Computed values

DFT (r2SCAN) predicts that TiNiP (P21/m) has a per-atom electron population of the occupied Ti(3d) states of 3.1, an occupied Ti 3d band centre relative to E$_F$ of -2.60 eV, a per-atom electron population of the occupied Ni(3d) states of 8.8, an occupied Ni 3d band centre relative to E$_F$ of -2.84 eV, a per-atom electron population of the occupied P(3p) states of 3.9 and an occupied P 3p band centre relative to E$_F$ of -5.37 eV.
r²SCAN+rVV10 predicts that tetragonal ReTe$_2$Cl$_4$ (I$\bar{4}$, No. 82) has a per-atom electron population of the occupied Cl(3p) states of 5.4 and a VBM-referenced center of mass of the occupied Cl 3p partial DOS of -2.58 eV.
r²SCAN+rVV10 gives orthorhombic KCe$_2$Se$_4$ (potassium cerium selenide) (Imma, No. 74) a per-atom electron population of the occupied K(3p) states of 6.0, an occupied K 3p band centre relative to E$_F$ of -13.53 eV, a per-atom electron population of the occupied Ce(5d) states of 1.9, a per-atom electron population of the occupied Ce(4f) states of 1.2, an occupied Ce 4f band centre relative to E$_F$ of -0.66 eV and a per-atom electron population of the occupied Se(4p) states of 4.6.
DFT (r2SCAN) predicts that Rb2C2O4 (Pbam) has a per-atom electron population of the occupied Rb(4p) states of 6.0, a VBM-referenced center of mass of the occupied Rb 4p partial DOS of -9.19 eV, a per-atom electron population of the occupied C(2p) states of 1.9, a VBM-referenced center of mass of the occupied C 2p partial DOS of -6.08 eV, a per-atom electron population of the occupied O(2p) states of 4.8 and a VBM-referenced center of mass of the occupied O 2p partial DOS of -2.91 eV.
DFT (r2SCAN) predicts that Ca3Ni2Ge7 (Cmmm) has a per-atom electron population of the occupied Ni(3d) states of 8.9, an occupied Ni 3d band centre relative to E$_F$ of -2.35 eV, a per-atom electron population of the occupied Ge(4s) states of 1.6, an occupied Ge 4s band centre relative to E$_F$ of -8.45 eV, a per-atom electron population of the occupied Ge(4p) states of 3.0 and an occupied Ge 4p band centre relative to E$_F$ of -3.08 eV.
r²SCAN+rVV10 gives monoclinic La$_3$SbS$_5$Cl$_2$ (Cc, No. 9) a per-atom electron population of the occupied La(5d) states of 1.7, a per-atom electron population of the occupied La(4f) states of 0.2, a VBM-referenced center of mass of the occupied La 4f partial DOS of -1.42 eV, a per-atom electron population of the occupied Sb(5s) states of 1.7, a VBM-referenced center of mass of the occupied Sb 5s partial DOS of -8.26 eV and a per-atom electron population of the occupied Sb(5p) states of 2.5.
DFT (r2SCAN) gives orthorhombic Ba$_6$Sr$_2$Cu$_7$CoO$_{24}$ (Pmm2, No. 25) a per-atom electron population of the occupied O(2p) states of 5.0 and an occupied O 2p band centre relative to E$_F$ of -2.12 eV.
r²SCAN+rVV10 predicts that rhombohedral Rb$_4$LiCe$_3$Se$_8$ (rubidium lithium cerium selenide) (R$\bar{3}$m, No. 166) has a per-atom electron population of the occupied Rb(4p) states of 6.0, an occupied Rb 4p band centre relative to E$_F$ of -11.06 eV, a per-atom electron population of the occupied Ce(5d) states of 2.0, a per-atom electron population of the occupied Ce(4f) states of 1.0, an occupied Ce 4f band centre relative to E$_F$ of -0.99 eV and a per-atom electron population of the occupied Se(4p) states of 4.8.
DFT (r2SCAN) predicts that tetragonal BaLa$_2$Mn$_6$Si$_6$ (barium lanthanum manganese silicide) (I4/mmm, No. 139) has a per-atom electron population of the occupied Mn(3d) states of 5.6, an occupied Mn 3d band centre relative to E$_F$ of -3.16 eV, a per-atom electron population of the occupied Si(3p) states of 3.4 and an occupied Si 3p band centre relative to E$_F$ of -2.83 eV.
r²SCAN+U predicts that orthorhombic SnTaV$_2$O$_8$ (tin tantalum vanadium oxide) (Cmmm, No. 65) has a per-atom electron population of the occupied V(3d) states of 3.0, an occupied V 3d band centre relative to E$_F$ of -3.15 eV, a per-atom electron population of the occupied O(2p) states of 5.0 and an occupied O 2p band centre relative to E$_F$ of -4.45 eV.
DFT (r2SCAN) gives ErPdZn (P-62m) a per-atom electron population of the occupied Er(5d) states of 2.2, an occupied Er 5d band centre relative to E$_F$ of -2.51 eV, a per-atom electron population of the occupied Pd(4d) states of 9.4, an occupied Pd 4d band centre relative to E$_F$ of -3.64 eV, a per-atom electron population of the occupied Zn(3d) states of 10 and an occupied Zn 3d band centre relative to E$_F$ of -7.33 eV.
DFT (r2SCAN) predicts that orthorhombic Ca$_3$ZnO$_4$ (calcium zinc oxide) (Cmmm, No. 65) has a per-atom electron population of the occupied Zn(3d) states of 10, a VBM-referenced center of mass of the occupied Zn 3d partial DOS of -4.56 eV, a per-atom electron population of the occupied O(2p) states of 5.4 and a VBM-referenced center of mass of the occupied O 2p partial DOS of -1.22 eV.
r²SCAN+rVV10 predicts that RuW2Te4 (P1) has a per-atom electron population of the occupied Te(5p) states of 4.2 and a VBM-referenced center of mass of the occupied Te 5p partial DOS of -3.32 eV.
r²SCAN+rVV10 predicts that monoclinic TaVTe$_3$ (tantalum vanadium telluride) (C2/m, No. 12) has a per-atom electron population of the occupied Ta(5d) states of 4.2, an occupied Ta 5d band centre relative to E$_F$ of -2.42 eV, a per-atom electron population of the occupied V(3d) states of 3.9, an occupied V 3d band centre relative to E$_F$ of -1.93 eV, a per-atom electron population of the occupied Te(5s) states of 1.8 and an occupied Te 5s band centre relative to E$_F$ of -11.67 eV.
DFT (r2SCAN) gives orthorhombic La-Pd-Au compound LaPd$_2$Au$_3$ (Imm2, No. 44) a per-atom electron population of the occupied La(5d) states of 2.1, an occupied La 5d band centre relative to E$_F$ of -3.35 eV, a per-atom electron population of the occupied La(4f) states of 0.2, an occupied La 4f band centre relative to E$_F$ of -2.65 eV, a per-atom electron population of the occupied Pd(4d) states of 9.4 and an occupied Pd 4d band centre relative to E$_F$ of -2.67 eV.
r²SCAN+U+rVV10 predicts that monoclinic KPbMnCl$_6$ (potassium lead manganese chloride) (C2/c, No. 15) has a per-atom electron population of the occupied K(3p) states of 6.0, a VBM-referenced center of mass of the occupied K 3p partial DOS of -11.74 eV, a per-atom electron population of the occupied Pb(6s) states of 2.0, a VBM-referenced center of mass of the occupied Pb 6s partial DOS of -5.82 eV, a per-atom electron population of the occupied Pb(6p) states of 1.2 and a per-atom electron population of the occupied Mn(3d) states of 5.0.
r²SCAN+rVV10 gives C10H7NO2 (P-1) a per-atom electron population of the occupied N(2p) states of 3.5 and a VBM-referenced center of mass of the occupied N 2p partial DOS of -4.19 eV.
DFT (r2SCAN) predicts that monoclinic RbCuPdSe$_5$ (rubidium copper palladium selenide) (P2$_1$/m, No. 11) has a per-atom electron population of the occupied Rb(4p) states of 6.0, a VBM-referenced center of mass of the occupied Rb 4p partial DOS of -10.78 eV, a per-atom electron population of the occupied Cu(3d) states of 9.7, a VBM-referenced center of mass of the occupied Cu 3d partial DOS of -2.06 eV, a per-atom electron population of the occupied Pd(4d) states of 9.1 and a VBM-referenced center of mass of the occupied Pd 4d partial DOS of -2.43 eV.
r²SCAN+rVV10 gives trigonal CeHIBr (P$\bar{3}$m1, No. 164) a per-atom electron population of the occupied Ce(5d) states of 1.8, a per-atom electron population of the occupied Ce(4f) states of 1.2, a VBM-referenced center of mass of the occupied Ce 4f partial DOS of -0.26 eV, a per-atom electron population of the occupied H(1s) states of 1.2, a VBM-referenced center of mass of the occupied H 1s partial DOS of -3.32 eV and a per-atom electron population of the occupied I(5p) states of 5.2.
r²SCAN+rVV10 predicts that orthorhombic Cs$_2$LiPS$_4$ (Fddd, No. 70) has a per-atom electron population of the occupied Cs(5p) states of 6.0, a VBM-referenced center of mass of the occupied Cs 5p partial DOS of -7.80 eV, a per-atom electron population of the occupied P(3p) states of 2.8, a per-atom electron population of the occupied S(3p) states of 4.9 and a VBM-referenced center of mass of the occupied S 3p partial DOS of -1.77 eV.
DFT (r2SCAN) predicts that hexagonal SrC$_8$ (strontium carbide) (P6/mmm, No. 191) has a per-atom electron population of the occupied C(2p) states of 3.0 and an occupied C 2p band centre relative to E$_F$ of -7.85 eV.
DFT (r2SCAN) predicts that BaLaAg5Al5 (Pmmm) has a per-atom electron population of the occupied Ba(5p) states of 6.0, an occupied Ba 5p band centre relative to E$_F$ of -13.32 eV, a per-atom electron population of the occupied La(5d) states of 2.3, an occupied La 5d band centre relative to E$_F$ of -2.07 eV, a per-atom electron population of the occupied La(4f) states of 0.1 and an occupied La 4f band centre relative to E$_F$ of -1.85 eV.
DFT (r2SCAN) gives trigonal Ba-Mg-Ag-Zn compound Ba$_3$Mg$_2$Ag$_4$Zn$_2$ (P$\bar{3}$m1, No. 164) a per-atom electron population of the occupied Ba(5p) states of 6.0, an occupied Ba 5p band centre relative to E$_F$ of -14.11 eV, a per-atom electron population of the occupied Ag(4d) states of 9.9, an occupied Ag 4d band centre relative to E$_F$ of -5.14 eV, a per-atom electron population of the occupied Zn(3d) states of 10 and an occupied Zn 3d band centre relative to E$_F$ of -7.50 eV.
r²SCAN+rVV10 predicts that C6H15BaO13P3 (P-1) has a per-atom electron population of the occupied P(3p) states of 1.3, a VBM-referenced center of mass of the occupied P 3p partial DOS of -5.48 eV, a per-atom electron population of the occupied O(2p) states of 5.0 and a VBM-referenced center of mass of the occupied O 2p partial DOS of -3.06 eV.
DFT (r2SCAN) gives monoclinic GeO$_2$ (C2/c, No. 15) a per-atom electron population of the occupied Ge(4s) states of 0.5, a VBM-referenced center of mass of the occupied Ge 4s partial DOS of -7.35 eV, a per-atom electron population of the occupied Ge(4p) states of 0.9, a VBM-referenced center of mass of the occupied Ge 4p partial DOS of -3.81 eV, a per-atom electron population of the occupied O(2p) states of 5.0 and a VBM-referenced center of mass of the occupied O 2p partial DOS of -1.91 eV.
DFT (r2SCAN) gives NiRuSi2 (P21) a per-atom electron population of the occupied Ni(3d) states of 8.9, an occupied Ni 3d band centre relative to E$_F$ of -2.45 eV, a per-atom electron population of the occupied Ru(4d) states of 7.6, an occupied Ru 4d band centre relative to E$_F$ of -3.29 eV, a per-atom electron population of the occupied Si(3p) states of 2.7 and an occupied Si 3p band centre relative to E$_F$ of -5.06 eV.
r²SCAN+U gives orthorhombic Ag$_2$Ni$_3$(HPO$_4$)(PO$_4$)$_2$ (Ima2, No. 46) a per-atom electron population of the occupied Ag(4d) states of 9.9, a VBM-referenced center of mass of the occupied Ag 4d partial DOS of -1.91 eV, a per-atom electron population of the occupied Ni(3d) states of 8.2, a VBM-referenced center of mass of the occupied Ni 3d partial DOS of -3.53 eV, a per-atom electron population of the occupied H(1s) states of 0.3 and a VBM-referenced center of mass of the occupied H 1s partial DOS of -9.20 eV.
r²SCAN+rVV10 predicts that In2AlF5 (C2/c) has a per-atom electron population of the occupied F(2p) states of 5.6 and a VBM-referenced center of mass of the occupied F 2p partial DOS of -5.52 eV.
r²SCAN+rVV10 gives monoclinic Tl$_3$CrS$_3$ (thallium chromium sulfide) (P2$_1$/m, No. 11) a per-atom electron population of the occupied Tl(6s) states of 1.7, a VBM-referenced center of mass of the occupied Tl 6s partial DOS of -4.98 eV, a per-atom electron population of the occupied Tl(6p) states of 1.1, a per-atom electron population of the occupied Cr(3d) states of 4.7, a VBM-referenced center of mass of the occupied Cr 3d partial DOS of -2.37 eV and a per-atom electron population of the occupied S(3p) states of 4.7.
r²SCAN+rVV10 predicts that triclinic C$_{13}$H$_{21}$Cl$_2$FN$_2$Pd (P$\bar{1}$, No. 2) has a per-atom electron population of the occupied N(2p) states of 3.1, a VBM-referenced center of mass of the occupied N 2p partial DOS of -5.46 eV, a per-atom electron population of the occupied H(1s) states of 0.7, a VBM-referenced center of mass of the occupied H 1s partial DOS of -5.97 eV, a per-atom electron population of the occupied Pd(4d) states of 8.8 and a VBM-referenced center of mass of the occupied Pd 4d partial DOS of -1.44 eV.
DFT (r2SCAN) gives tetragonal BaRh$_2$SnSb (barium rhodium tin antimonide) (P4/nmm, No. 129) a per-atom electron population of the occupied Sn(5p) states of 2.7, an occupied Sn 5p band centre relative to E$_F$ of -2.91 eV, a per-atom electron population of the occupied Sb(5s) states of 1.6, an occupied Sb 5s band centre relative to E$_F$ of -9.97 eV, a per-atom electron population of the occupied Sb(5p) states of 3.6 and an occupied Sb 5p band centre relative to E$_F$ of -3.57 eV.
r²SCAN+rVV10 predicts that orthorhombic Cs$_2$Na$_2$ZrTe$_4$ (cesium sodium zirconium telluride) (C222, No. 21) has a per-atom electron population of the occupied Cs(5p) states of 6.0, a VBM-referenced center of mass of the occupied Cs 5p partial DOS of -8.59 eV, a per-atom electron population of the occupied Zr(4d) states of 2.9, a per-atom electron population of the occupied Te(5s) states of 1.8, a VBM-referenced center of mass of the occupied Te 5s partial DOS of -9.93 eV and a per-atom electron population of the occupied Te(5p) states of 4.9.